Calculated properties

DFT (PBEsol) gives Ca4AsSe2Cl (I4/mmm) a cell volume V of 402.7 Å³, a number of atoms in the cell of 16 and a volume per atom of 25.17 Å³.
DFT (r2SCAN) gives WTi$_3$N$_6$ (C2/m, no. 12) a unit cell volume (40 atoms) of 522.8 Å³.
PET-OMat-S (machine-learned potential) gives MoWN$_2$ (Pmm2, no. 25) a conventional cell volume of 41.05 Å³ and a number of formula units Z of 1.
DFT (r2SCAN) gives Al3RuO6 (R-3) a unit-cell volume (hexagonal axes) of 543.0 Å³, a number of formula units Z of 6 and a volume per atom of 9.050 Å³.
DFT (r2SCAN) predicts that rock-salt ZrN (Fm-3m) has a cell volume V (8 atoms) of 96.46 Å³.
hybrid DFT (HSE06) predicts that AlZn$_4$Sc (F$\bar{4}$3m, no. 216) has a cell volume (Z = 4) of 396.5 Å³.
r²SCAN+rVV10 predicts that AlSiCN (P3m1, no. 156) has a cell volume (8 atoms) of 82.88 Å³.
revPBE gives cuprous selenide (Pn$\bar{3}$m, no. 224) a unit-cell volume of 146.8 Å³, a number of formula units Z of 2 and a volume per atom of 24.47 Å³.